r2SCAN+U predicts that SrNi2TeO6 [R3, #146] has an energy above the convex hull of 107 meV per atom, a calculated density of 6.10 g/cm^3 and a formation energy per atom including spin-orbit coupling of -1.637 eV atom⁻¹.
r2SCAN+rVV10 gives C10H4Cl4N2O2 [C2/c, #15] a calculated energy gap of 2.87 eV.
r²SCAN gives Bi2Cu4S5 [R-3m, #166] a mean atomic volume of 19.2 Å³ per atom.
r2SCAN+rVV10 predicts that F-43m TaRuSb(110) with an I4/mmm WSi2(101) overlayer has a shortest nearest-neighbor distance across the interface of 2.31 angstrom and a potential step due to the interface dipole of 1.15 eV.
GGA-PBEsol gives YPdP [P-6m2, #187] a ΔHf of -1.32 eV atom⁻¹.
GGA-PBEsol predicts that In5Al2N3P4 [R3m, #160] has a ΔHf of -0.12 eV atom⁻¹.
r²SCAN gives CaLaAg2 [P4/mmm] an average Bader volume of Ca of 15.3 Å^3, an average Bader volume of La of 24.8 Å^3 and an average Bader volume of Ag of 32.6 Å^3.
r2SCAN+rVV10 with HSE06 band edges gives I-42m Cu2HgSiTe4(001) on Fddd Sc2S3(001) a VBO (film − the substrate) of 1.04 eV and a CBO (film − the substrate) of -0.20 eV.
HSE06 gives RbMnH3 [P6_3/mmc, #194] a calculated energy gap of 2.36 eV.
r²SCAN gives Au11In9 [C2/m] a calculated energy gap of 0.00 eV.
r²SCAN gives Y2Ni5Ge3 [Cmc2_1, #36] an average Bader volume of Y of 15.0 Å^3, an average Bader volume of Ni of 13.9 Å^3 and an average Bader volume of Ge of 17.7 Å^3.
LDA predicts that CoAuAgSn2 [P3m1, #156] (ferromagnetic) has a magnetization M of 0.00 μB/atom.
r2SCAN with HSE06 band edges gives the Mn_W defect in SrWON2 [P1, #1] (on the 1a site, fractional coordinates 0.1, 0.16, 0.61) (remark: further charges may be stable) a number of unpaired electrons in the +1 charge state of 0.00 and a number of unpaired electrons in the -2 charge state of 3.
r²SCAN gives Mg5AgIn8 [I-4, #82] a Vzz at the Ag nucleus of -2.02 ×10²¹ V/m² and an electric field gradient asymmetry η at the silver nucleus of 0.00.
r²SCAN predicts that Mn2Co [I4/mmm, #139] has a reflectance at a wavelength of 450 nm of 56 %, a reflectance at a wavelength of 550 nm of 53 %, a reflectance at a wavelength of 633 nm of 51 % and a reflectance at a wavelength of 650 nm of 51 %.
r2SCAN+U+rVV10 and HSE06 gives VMoO5 [Cm] an elastic modulus c11 of 254 GPa, an elastic modulus c12 of 96.6 GPa, an elastic modulus c13 of 81.9 GPa, an elastic modulus c22 of 268 GPa, an elastic modulus c23 of 60.3 GPa and an elastic modulus c33 of 82.2 GPa.
r²SCAN predicts that BaCuBe2F8 [C2/m] has an effective density of states for holes at T = 300 K of 1.1e+21 cm⁻³, a separation of the two highest valence bands in the VBM spin channel of 0.73 eV and an energy distance to the opposite-spin VBM of 0.75 eV.
r2SCAN+rVV10 gives Na2TbDyTe4 [P2/m, #10] a conduction-band effective mass of 0.45 mₑ.
r2SCAN+rVV10 predicts that Ni2Te [Cmcm, #63] (+0.5% isotropic strain within the (010) plane) has a min. optical phonon freq. at Γ (imag. as negative) of 79.86 cm-1.
r²SCAN predicts that Dy2PdGe [P2_1/m, #11] has an elastic shear modulus of 44.1 GPa and a Young's modulus of 114 GPa.
r²SCAN gives AlBPSb [P3m1, #156] (-1% isotropic strain within the (0001) plane) a strain energy of 2.919 meV per atom and a mean in-plane normal stress in the tension-positive convention of -2.400 GPa.
HSE06 gives NaNb6O15F [Amm2, #38] a calculated direct band gap of 3.65 eV and a calculated energy gap including spin-orbit interaction of 3.02 eV.
r2SCAN+rVV10 predicts that P4/nmm BaZrN2(001) on P-6m2 InSe(0001) has a W_sep of 0.433 J m⁻² and a shortest nearest-neighbor distance across the interface of 3.39 angstrom.
r²SCAN gives LiAgZn2F8 [Cmmm, #65] a calculated energy gap of 0.18 eV.
r²SCAN predicts that Li4CaO [P3m1] has a ΔHf of -1.00 eV atom⁻¹.
r2SCAN and r2SCAN+rVV10 predicts that C2H10N2Nd2O16S4 [P-1, #2] has a frequency of the highest polar LO mode of 3366 cm-1.
r2SCAN+U predicts that the (01-12) surface of CaNi(CO3)2 [R-3, #148] (top layer C, then O) has a filled surface-state level above Ev of 0.30 eV, an empty surface state depth below EC of 0.13 eV and a mean of the two principal surface stresses (tension positive) of 0.6 N/m.
r2SCAN+rVV10 predicts that PbTe2 [Pnnm, #58] has a calculated direct band gap of 0.63 eV and a calculated energy gap including spin-orbit interaction of 0.00 eV.
PBEsol+D3(BJ) gives K2Li4SbAs [Pmm2, #25] (+1.5% isotropic strain within the (001) plane) a mean atomic volume of 23.1 Å³ per atom.
r2SCAN+DMFT at 600 K with a fixed double counting gives CaLaNi [Pnma, #62] (double counting: fixed, bands: r2scan, kelvin: 600) a magnetic-ion character at the poorer band edge in DMFT, set to 0 if gapless or if a wide band determines the gap of 0.00 %.
r2SCAN with HSE06 band edges gives the F_O defect in ilmenite-type magnesium metasilicate (growth conditions most conducive to defect formation) a formation energy (charge +1, Fermi level at VBM) of -3.17 eV, a formation energy (charge 0, Fermi level at VBM) of 4.15 eV and a formation energy (charge -1, Fermi level at VBM) of 10.57 eV.
TM predicts that Na2FeRuSe6 [R-3, #148] has a DOS near EF (about ±0.2 eV) of 0.695 states/eV per atom, a spin polarisation in the vicinity of the Fermi level of 10.70 % and a maximum atom-resolved spin moment of 2.109 μB.